Fd-3m MgIn2S4(100) on P-3m1 AgScSe2(10-14)
functional: r2SCAN+rVV10 with HSE06 band edges
valence band offset (MgIn$_{2}$S$_{4}$ relative to AgScSe$_{2}$): -1.84 eV
conduction band offset (MgIn$_{2}$S$_{4}$ relative to AgScSe$_{2}$): -0.465 eV

α-BaCu$_{2}$S$_{2}$ (100)/orthorhombic SrCaGe (001) heterostructure
functional: r2SCAN+rVV10 with HSE06 band edges
valence band offset (BaCu$_{2}$S$_{2}$ relative to SrCaGe): -1.52 eV
conduction band offset (BaCu$_{2}$S$_{2}$ relative to SrCaGe): -0.35 eV

cubic CuBr (110)/tetragonal CuInSe$_{2}$ (110) heterostructure
functional: r2SCAN+rVV10 with dielectric-dependent hybrid r2SCAN band edges
remark: not checked against measurements
valence band offset (CuBr relative to CuInSe$_{2}$): -0.49 eV
conduction band offset (CuBr relative to CuInSe$_{2}$): 1.41 eV

cubic CdSe (110)/tetragonal CdSiAs$_{2}$ (101) heterostructure
functional: r2SCAN+rVV10 with HSE06 band edges
valence band offset (CdSe relative to CdSiAs$_{2}$): -0.49 eV
conduction band offset (CdSe relative to CdSiAs$_{2}$): -0.55 eV

Pnma SnSe(100) on Fm-3m GeTe(110)
functional: r2SCAN+rVV10 with HSE06 band edges
valence band offset (SnSe relative to GeTe): -0.25 eV
conduction band offset (SnSe relative to GeTe): 0.45 eV

monoclinic Pb$_{2}$O$_{3}$ (100)/orthorhombic PbZrO$_{3}$ (100) heterostructure, coincidence cell 3
functional: r2SCAN+rVV10 with HSE06 band edges
valence band offset (Pb$_{2}$O$_{3}$ relative to PbZrO$_{3}$): -0.982 eV
conduction band offset (Pb$_{2}$O$_{3}$ relative to PbZrO$_{3}$): -2.53 eV

rock-salt KF (100)/cubic SrTiO$_{3}$ (100) heterostructure
functional: r2SCAN+rVV10 with HSE06 band edges
valence band offset (KF relative to SrTiO$_{3}$): -2.93 eV
conduction band offset (KF relative to SrTiO$_{3}$): 2.14 eV

cubic KMgF$_{3}$ (110)/cubic GaP (110) heterostructure, coincidence cell 2
functional: r2SCAN+rVV10 with HSE06 band edges
valence band offset (KMgF$_{3}$ relative to GaP): -6.29 eV
conduction band offset (KMgF$_{3}$ relative to GaP): 1.29 eV

I-42m Cu2WS4(001) on R3m MoS2(0001)
functional: r2SCAN+rVV10 with HSE06 band edges
valence band offset (Cu$_{2}$WS$_{4}$ relative to MoS$_{2}$): -0.650 eV
conduction band offset (Cu$_{2}$WS$_{4}$ relative to MoS$_{2}$): 0.241 eV

cubic KBr (100)/cubic RuSi (100) heterostructure
functional: r2SCAN+rVV10 with HSE06 band edges
valence band offset (KBr relative to RuSi): -3.14 eV
conduction band offset (KBr relative to RuSi): 1.68 eV

monoclinic LaNbO$_{4}$ (010)/ferroelectric orthorhombic HfO$_{2}$ (210) heterostructure
functional: r2SCAN+rVV10 with HSE06 band edges
valence band offset (LaNbO$_{4}$ relative to HfO$_{2}$): -0.0961 eV
conduction band offset (LaNbO$_{4}$ relative to HfO$_{2}$): -0.876 eV

hexagonal CdSe (0001)B/rhombohedral NiTiO$_{3}$ (0001) heterostructure, coincidence cell 2
functional: r2SCAN+rVV10 with HSE06 band edges
valence band offset (CdSe relative to NiTiO$_{3}$): 0.544 eV
conduction band offset (CdSe relative to NiTiO$_{3}$): -2.16 eV

monoclinic ScNbO$_{4}$ (010)/monoclinic InTaO$_{4}$ (010) heterostructure
functional: r2SCAN+rVV10 with HSE06 band edges
valence band offset (ScNbO$_{4}$ relative to InTaO$_{4}$): 0.0984 eV
conduction band offset (ScNbO$_{4}$ relative to InTaO$_{4}$): -0.125 eV

tetragonal La$_{2}$Pd$_{2}$O$_{5}$ (100)/hexagonal MoSe$_{2}$ (0001) heterostructure
functional: r2SCAN+rVV10 with HSE06 band edges
valence band offset (La$_{2}$Pd$_{2}$O$_{5}$ relative to MoSe$_{2}$): -0.415 eV
conduction band offset (La$_{2}$Pd$_{2}$O$_{5}$ relative to MoSe$_{2}$): 1.04 eV

orthorhombic Ca$_{2}$Ge (100)/anti-Ruddlesden–Popper Ca$_{4}$Bi$_{2}$O (001) heterostructure
functional: r2SCAN+rVV10 with HSE06 band edges
valence band offset (Ca$_{2}$Ge relative to Ca$_{4}$Bi$_{2}$O): -0.52 eV
conduction band offset (Ca$_{2}$Ge relative to Ca$_{4}$Bi$_{2}$O): -0.75 eV

P-3m1 BaMg2As2(0001) on R-3 SbI3(0001)
functional: r2SCAN+rVV10 with HSE06 band edges
valence band offset (BaMg$_{2}$As$_{2}$ relative to SbI$_{3}$): 2.12 eV
conduction band offset (BaMg$_{2}$As$_{2}$ relative to SbI$_{3}$): 1.51 eV

cubic KMgF$_{3}$ (100)/orthorhombic Sr$_{2}$Nb$_{2}$O$_{7}$ (010) heterostructure, coincidence cell 2
functional: r2SCAN+rVV10 with HSE06 band edges
valence band offset (KMgF$_{3}$ relative to Sr$_{2}$Nb$_{2}$O$_{7}$): -1.71 eV
conduction band offset (KMgF$_{3}$ relative to Sr$_{2}$Nb$_{2}$O$_{7}$): 4.03 eV

trigonal CaI$_{2}$ (0001)/cubic ZnS (110) heterostructure
functional: r2SCAN+rVV10 with HSE06 band edges
valence band offset (CaI$_{2}$ relative to ZnS): -0.194 eV
conduction band offset (CaI$_{2}$ relative to ZnS): 0.681 eV

chalcopyrite AgGaTe$_{2}$ (110)/tetragonal InGaSb$_{2}$ (112) [zincblende (110)] heterostructure, coincidence cell 2
functional: r2SCAN+rVV10 with HSE06 band edges
remark: not checked against measurements
valence band offset (AgGaTe$_{2}$ relative to InGaSb$_{2}$): -0.54 eV
conduction band offset (AgGaTe$_{2}$ relative to InGaSb$_{2}$): 0.41 eV

rhombohedral RbLuO$_{2}$ (10$\bar{1}$4)/cubic BaZrO$_{3}$ (110) heterostructure
functional: r2SCAN+rVV10 with HSE06 band edges
valence band offset (RbLuO$_{2}$ relative to BaZrO$_{3}$): 0.748 eV
conduction band offset (RbLuO$_{2}$ relative to BaZrO$_{3}$): 1.24 eV

trigonal Ge$_{2}$As$_{2}$Te$_{5}$ (0001)/tetragonal Ag$_{2}$BaGeS$_{4}$ (100) heterostructure
functional: r2SCAN+rVV10 with HSE06 band edges
valence band offset (Ge$_{2}$As$_{2}$Te$_{5}$ relative to Ag$_{2}$BaGeS$_{4}$): 0.76 eV
conduction band offset (Ge$_{2}$As$_{2}$Te$_{5}$ relative to Ag$_{2}$BaGeS$_{4}$): -0.41 eV

Cmcm Ta3N5(001) on R-3m MgAl2Se4(0001)
functional: r2SCAN+rVV10 with HSE06 band edges
valence band offset (Ta$_{3}$N$_{5}$ relative to MgAl$_{2}$Se$_{4}$): 0.78 eV
conduction band offset (Ta$_{3}$N$_{5}$ relative to MgAl$_{2}$Se$_{4}$): 1.06 eV

trigonal SiO$_{2}$ (10$\bar{1}$0)/orthorhombic Gd$_{3}$GaO$_{6}$ (110) heterostructure
functional: r2SCAN+rVV10 with HSE06 band edges
remark: 4f levels left out
valence band offset (SiO$_{2}$ relative to Gd$_{3}$GaO$_{6}$): -2.04 eV
conduction band offset (SiO$_{2}$ relative to Gd$_{3}$GaO$_{6}$): 0.498 eV

cubic KMgF$_{3}$ (110)/cubic BaF$_{2}$ (111) heterostructure
functional: r2SCAN+rVV10 with HSE06 band edges
valence band offset (KMgF$_{3}$ relative to BaF$_{2}$): -0.652 eV
conduction band offset (KMgF$_{3}$ relative to BaF$_{2}$): 0.311 eV

tetragonal SnO (001)/trigonal MgO$_{2}$H$_{2}$ (0001) heterostructure
functional: r2SCAN+rVV10 with HSE06 band edges
valence band offset (SnO relative to MgO$_{2}$H$_{2}$): 1.24 eV
conduction band offset (SnO relative to MgO$_{2}$H$_{2}$): -5.07 eV

monoclinic Ta$_{2}$O$_{5}$ (100)/monoclinic Nb$_{2}$O$_{5}$ (100) heterostructure
functional: r2SCAN+rVV10 with HSE06 band edges
valence band offset (Ta$_{2}$O$_{5}$ relative to Nb$_{2}$O$_{5}$): 0.107 eV
conduction band offset (Ta$_{2}$O$_{5}$ relative to Nb$_{2}$O$_{5}$): 0.687 eV

rhombohedral MoS$_{2}$ (0001)/rhombohedral GeSb$_{2}$Te$_{4}$ (0001) heterostructure
functional: r2SCAN+rVV10 with HSE06 band edges
valence band offset (MoS$_{2}$ relative to GeSb$_{2}$Te$_{4}$): -0.959 eV

Fm-3m CsH(110) on Pnma SnSe(100)
functional: r2SCAN+rVV10 with HSE06 band edges
valence band offset (CsH relative to SnSe): -0.97 eV
conduction band offset (CsH relative to SnSe): 1.27 eV

rhombohedral Bi$_{2}$Te$_{2}$Se (0001)/rhombohedral Al$_{2}$O$_{3}$ (0001) heterostructure
functional: r2SCAN+rVV10 with HSE06 band edges
valence band offset (Bi$_{2}$Te$_{2}$Se relative to Al$_{2}$O$_{3}$): 1.75 eV
conduction band offset (Bi$_{2}$Te$_{2}$Se relative to Al$_{2}$O$_{3}$): -6.15 eV

TiO$_{2}$ (112) [I4$_{1}$/amd]/scheelite CaWO$_{4}$ (001) heterostructure
functional: r2SCAN+rVV10 with HSE06 band edges
valence band offset (TiO$_{2}$ relative to CaWO$_{4}$): 0.859 eV
conduction band offset (TiO$_{2}$ relative to CaWO$_{4}$): -1.13 eV

rhombohedral SmSI (0001)/tetragonal InGaAs$_{2}$ (100) [zincblende (110)] heterostructure
functional: r2SCAN+rVV10 with HSE06 band edges
remark: 4f levels left out
valence band offset (SmSI relative to InGaAs$_{2}$): -2.08 eV
conduction band offset (SmSI relative to InGaAs$_{2}$): 0.534 eV

Pbcn BiVO4(010) on F-43m BeS(110)
functional: r2SCAN+rVV10 with HSE06 band edges
valence band offset (BiVO$_{4}$ relative to BeS): -1.66 eV
conduction band offset (BiVO$_{4}$ relative to BeS): -2.19 eV